First-principles data

| Formula | Space group | Case | Theory | Result | expt. |
|---|---|---|---|---|---|
| Al1 Mn1 O6 Sb2 | P-1, triclinic | - | r²SCAN+rVV10 | net magnetic moment 0.00 μB per atom | - |
| rutile PdO2 | - | - | r2SCAN | formation energy -0.40 eV per atom | - |
| CdIn2I4 | P21 | - | HSE06 | calculated band gap 2.55 eV | - |
| Cl6 Cs1 Sb1 | R-3m, rhombohedral | - | DD-r²SCANH with spin-orbit coupling | excess of the least direct gap over the band gap by DD-r2SCANH 0.00 eV | - |
| PtCuAl | P3m1 | - | PET-OMat-S (machine-learned potential) | shear modulus (Hill average) 48.48 GPa; Young's modulus (Hill average) 130.7 GPa; elastic constant C11 192.9 GPa; elastic constant C12 110.0 GPa; elastic constant C13 108.8 GPa; elastic constant C33 265.1 GPa | - |
| YCu7O12 | Im-3 | - | r2SCAN | density 6.39 g/cm³; energy above competing phases 24 meV/atom; cohesive energy 4.31 eV/atom | - |
| TlHgOF | P21/m | - | r²SCAN+rVV10 | net magnetic moment 0.00 μB per atom | - |
| Sr2PI | R-3m | - | PET-OMAD-S (machine-learned potential) | elastic constant C44 17.38 GPa; Poisson's ratio (Hill average) 0.243; longitudinal speed of sound in a polycrystal 3.582 km/s; transverse speed of sound in a polycrystal 2.087 km/s; elastic Debye temperature 214.3 K | - |
| rock salt SnTe | Fm-3m, cubic | - | r²SCAN+rVV10 | density 6.45 g/cm³; energy above competing phases -55 meV/atom; cohesive energy 3.27 eV/atom; states at Fermi level 0.00 per eV per atom | density 6.445 g/cm³ (single crystal, 300 K), cohesive energy 568 kJ/mol (heats of formation) |
| O3 Tl2 | P2_1, monoclinic | - | r2SCAN | density 10.46 g/cm³; energy above competing phases 66 meV/atom; cohesive energy 3.26 eV/atom | O3 Tl2 (Ia-3): density 10.19 g/cm³, cohesive energy 3.12 eV per atom (heats of formation) |
| Ba3 Cl3 P1 | Pm-3m, cubic | - | a fit to the RPA's screening (on r²SCAN's bands) | inverse range of the screening 1.13 Å⁻¹ | - |
| CrO3 | R3 | - | r²SCAN+rVV10 | formation energy -1.54 eV per atom | CrO3 (Ama2): formation enthalpy -585.8 kJ/mol (298 K) |
| Mo1 Te4 W1 | Pmn2_1, orthorhombic | two-dimensional structure, 2 layers | PBE+D3(BJ) | cleavage energy 0.59 J/m² | - |
| Ca1 K6 Si8 | Pa-3, cubic | - | r2SCAN | net magnetic moment 0.00 μB per atom | - |
| B1 Fe1 W1 | Pnma, orthorhombic | - | r²SCAN with spin-orbit coupling, self-consistent | self-consistent anisotropy constant K in r2SCAN 3.66 MJ/m³; self-consistent anisotropy energy per magnetic atom in r2SCAN 0.716 meV | - |
| Gd1 Lu1 O3 | P3m1, trigonal | - | MACE-MPA-0 (machine-learned potential) | shear modulus (Hill average) 36.64 GPa; Young's modulus (Hill average) 101.7 GPa; elastic constant C11 251.4 GPa; elastic constant C12 154.4 GPa; elastic constant C13 101.5 GPa; elastic constant C33 187.1 GPa | - |
| Ba1 F6 Pb2 | Pnma, orthorhombic | - | PBE0 | formation energy -2.94 eV per atom | - |
| Mg1 S2 Zn1 | I-42d, tetragonal | - | r²SCANh | net magnetic moment 0.00 μB per atom | - |
| BaAlGeH | P3m1 | - | HSE06 | calculated least direct gap 1.64 eV | - |
| Be1 Pt1 Si1 | Pnma, orthorhombic | - | r2SCAN | volume 13.2 Å³ per atom | - |
| Ga1 Li2 Nd1 | Fm-3m, cubic | - | r2SCAN | bulk modulus 47 GPa | - |
| Cl7 Fe2 | P-31m, trigonal | - | r²SCAN+rVV10 | calculated band gap 0.50 eV | - |
| Hf1 N1 | P6_3/mmc, hexagonal | - | PBE | lowest optical phonon at the zone centre (negative if imaginary) 135.1 cm⁻¹ | - |
| Co1 Sc1 Si1 | P6_3/mmc, hexagonal | - | r2SCAN | shear modulus 81 GPa; Young's modulus 198 GPa | - |